Calculated properties

Compound; Symmetry; Functional; Result
lithium cesium molybdate; No. 82; LDA; "unit-cell volume 263.3 Å³; number of atoms in the cell 14; volume per atom 18.81 Å³"
monoclinic lithium metazirconate; -; BEEF-vdW; "unit-cell volume (24 atoms) 249.6 Å³; volume per atom 10.40 Å³"